When Pd<sub>7</sub>Y<sub>3</sub> in C2/m is calculated with r2SCAN, the free-carrier plasma frequency is 3.75 eV, the √⟨v_F²⟩ is 5.55 ×10⁵ m/s, the ρλ is 20.6 ×10⁻¹⁶ Ω m², the min. plasma freq. is 3.70 eV, the largest principal plasma frequency is 3.83 eV and the ρ<sub>0λ</sub> along the best axis is 19.4 ×10⁻¹⁶ Ω m².
We ran CHGNet 0.3.0 (machine-learned potential) on MoTa<sub>4</sub>Zr in Amm2 (-1.5% biaxial strain in the (010) plane) and found that its E<sub>strained</sub> − E<sub>unstrained</sub> is 2.939 meV atom⁻¹ and its mean in-plane normal stress in the tension-positive convention is -1.733 GPa.
We ran r2SCAN+rVV10 on Ag2BiSbTe4 in I-4m2 and found that its atomic volume is 28.5 Å^3/atom.
When Ra2LaSbO6 in R-3 (-1.5% uniaxial strain along [11-20]) is calculated with PBEsol, the unit-cell edge length a is 6.148 Å, the c-axis length is 15.11 Å, the mass per unit volume is 8.225 g/cm3, the mean nearest-neighbor separation is 2.221 Å, the minimum first-shell distance around Ra is 2.921 Å and the largest Ra–ligand distance in the first coordination shell is 3.236 Å.
We ran r2SCAN on Ir<sub>2</sub>Nd<sub>5</sub> in C2/c and found that its phonon cutoff energy is 19 meV.
When Fe4Co5 in I4/mmm is calculated with r2SCAN, the formation energy is -0.14 eV per atom.
When Rb<sub>3</sub>S<sub>3</sub>Zr in C2/m is calculated with r2SCAN+rVV10, the formation energy is -1.52 eV per atom.
We ran r2SCAN+U on CaCoF<sub>4</sub> in Cmmm and found that its Néel temperature is 2.1 K, its molecular-field ordering temperature is 8.3 K and its Curie–Weiss θ is -9.1 K.
We ran r2SCAN on TiMn2Fe in F-43m and found that its Ti 3d contribution to N(E<sub>F</sub>) in states per eV per Ti atom is 0.15, its Mn 3d contribution to N(E<sub>F</sub>) in states per eV per Mn atom is 0.11 and its Fe 3d contribution to N(E<sub>F</sub>) in states per eV per Fe atom is 0.069.
When Ba3Mg2Au4 in C2/m is calculated with r2SCAN, the R at λ = 450 nm is 47 %, the R at λ = 550 nm is 67 %, the R at λ = 633 nm is 64 % and the R at λ = 650 nm is 64 %.
We ran r2SCAN+rVV10 on gray antimony (Sb) and found that its K<sub>0</sub> is 39 GPa. Measurements on it find a bulk modulus of 38.3 GPa (measurement temperature between 1 and 300 K).
We ran r2SCAN+rVV10 with HSE06 band edges on Pnnm FeP2(010) on Pm-3m CsPbF3(110) and found that its valence band step from the substrate to the film is 0.14 eV.
When a Se vacancy defect (VSe) in ordered Mg<sub>0.8</sub>Cd<sub>0.2</sub>Se in P3m1 (site 1a at 0 0 0.72) is calculated with r2SCAN+rVV10 with HSE06 band edges, the (2+/0) level relative to the valence band maximum is 1.11 eV, the (2+/0) level's depth below the conduction band minimum is 1.51 eV, the (0/-) level relative to the valence band maximum is 2.41 eV, the (0/-) level's depth below the conduction band minimum is 0.20 eV, the (-/2-) level relative to the valence band maximum is 2.61 eV and the (-/2-) level's depth below the conduction band minimum is 0.01 eV.
When Al on Zn's site next to N on O's site in wurtzite ZnO in P63mc is calculated with PBE0, the (+/0) level relative to the valence band maximum is 0.98 eV.
We ran r2SCAN on HgBeS2 in Pna21 and found that its C<sub>11</sub> is 115 GPa, its C<sub>12</sub> is 56.0 GPa, its C<sub>13</sub> is 41.9 GPa, its C<sub>22</sub> is 127 GPa, its C<sub>23</sub> is 49.4 GPa and its C<sub>33</sub> is 152 GPa.
We ran r2SCAN+rVV10 on SnGeSe3 in P21/c and found that its energy above hull (E<sub>hull</sub>) is 7 meV atom⁻¹, its cohesive energy is 3.49 eV per atom, its mass per unit volume is 5.17 g/cm3 and its formation enthalpy with spin-orbit coupling is -0.360 eV per atom.
We ran PBEsol+D3 on BrClH<sub>2</sub>K<sub>4</sub> in P2/m (+1.5% biaxial strain in the (001) plane) (remark: without LO-TO splitting) and found that its top zone-centre optical mode is 602 1/cm.
When GaLa<sub>3</sub>Rh<sub>3</sub> in Cmcm is calculated with r2SCAN, the electronic density of states at the Fermi level N(E<sub>F</sub>) is 0.47 per eV per atom.
When Ta3PdIr2 in P4/mmm is calculated with PBEsol, the stiffness matrix element C33 is 451.1 GPa, the stiffness matrix element C44 is 142.3 GPa, the Hill-averaged Poisson ratio is 0.317, the v<sub>L</sub> (polycrystal) is 4.795 km/s, the transverse sound velocity v<sub>t</sub> of the polycrystalline aggregate is 2.484 km/s and the elastic Debye temperature θ<sub>D</sub> is 330.7 K.
When GaInS<sub>3</sub> in P6<sub>1</sub> (-1.5% uniaxial strain along [0001]) is calculated with r2SCAN, the atomic volume is 23.7 Å^3/atom.
When BaGe(AsO4)2 in C2/m is calculated with r2SCAN, the shear modulus is 46 GPa and the Young's modulus (Y) is 113 GPa.
When Ag<sub>4</sub>Co in Ibam is calculated with HSE12, the calculated band gap is 0.00 eV.
When H<sub>2</sub>O<sub>12</sub>S<sub>3</sub>Th in P-1 is calculated with r2SCAN, the energy above hull (E<sub>hull</sub>) is 0.0 meV atom⁻¹, the cohesive energy is 4.83 eV per atom, the mass per unit volume is 3.82 g/cm3 and the formation enthalpy with spin-orbit coupling is -1.852 eV per atom.
When As<sub>4</sub>Cd<sub>2</sub>Si in Pnma is calculated with r2SCAN, the dE_g/dT due to thermal expansion at room temperature is -0.04 meV/K, the lattice expansion contribution to the zero-point renormalization of the band gap is -3 meV and the ΔE<sub>g</sub>(300 K) from thermal expansion (incl. zero-point) is -11 meV.